DFT results

formula; space group; case; theory; remark; result
monoclinic zirconium oxide; -; Ba on the Zr site; PBE0; -; metastable (-1/-2) double acceptor level above the valence band 1.83 eV
wurtzite gallium(III) nitride; -; N vacancy defect adjacent to Li on the Ga site; DFT-HSE06; -; "metastable (+1/0) donor level above the valence band 1.38 eV; metastable (+1/0) donor level below the conduction band 1.82 eV; metastable (0/-1) acceptor level above the valence band 1.20 eV; metastable (0/-1) acceptor level below the conduction band 2.00 eV"
HfZrO4; Pc; Al on Zr's site next to Ga on Hf's site, an ordered alloy; DFT-HSE06; "some electrons of Al_Zr–Ga_Hf(-4) may be the host's own; the host may rearrange around Al_Zr–Ga_Hf(-4)"; "metastable (-3/-4) transition level above the valence band 5.21 eV; metastable (-3/-4) transition level below the conduction band 0.38 eV"
wurtzite aluminium nitride; P6_3mc; Ge on the Al site adjacent to Ge on the Al site; DFT-HSE06; the host may rearrange around Ge_Al–Ge_Al(-2); "metastable (-1/-2) double acceptor level above the valence band 4.76 eV; metastable (-1/-2) double acceptor level below the conduction band 0.84 eV"
indium gallium zinc oxide; P2/m; In vacancy defect adjacent to Mg on the Zn site, ordered alloy; DFT-HSE06; "Mg_Zn–v_In(-2) can rearrange into a lower defect; Mg_Zn–v_In can rearrange into a lower defect"; "metastable (-1/-2) double acceptor level above the valence band 1.24 eV; metastable (-1/-2) double acceptor level below the conduction band 1.74 eV"